Calculated properties

Q: What does PET-OMat-S (machine-learned potential) give for TaNbN2 (space group Pmm2)?
A: The volume of the unit cell is 88.27 Å³ and the number of formula units Z is 2.